{"compound": "Al₃In₅P₈", "space_group": "C2/m", "method": "PET-OMat-S (machine-learned potential)", "conventional cell volume (32 atoms) [Å³]": 639.9}
{"compound": "NbZnPt2", "space_group": "P4/mmm", "method": "HSE06 hybrid DFT", "conventional cell volume (Z = 1) [Å³]": 61.71}
{"compound": "Hf₂TiO₆", "space_group": "Pbcn", "method": "r2SCAN+rVV10", "volume of the conventional unit cell (Z = 4) [Å³]": 406.8}
{"compound": "YAgGa2Al", "space_group": "F222", "method": "PET-OMat-S (machine-learned potential)", "unit cell volume [Å³]": 386.4, "number of formula units Z": 4, "volume per atom [Å³]": 19.32}
{"compound": "Ba₂TiSe₂S₂", "space_group": "I4/mmm", "method": "r2SCAN+rVV10", "volume of the unit cell (Z = 2) [Å³]": 371.6}
{"compound": "CaZr(AsO4)2", "space_group": "I-4m2", "method": "HSE06 hybrid DFT", "unit cell volume (Z = 2) [Å³]": 296.4}
{"compound": "2H-SnS2", "space_group": "P-3m1", "method": "vdW-DF-cx", "unit cell volume (3 atoms) [Å³]": 68.22}
{"compound": "VAgAu4", "space_group": "Pmmm", "method": "r2SCAN meta-GGA", "cell volume V (6 atoms) [Å³]": 102.7}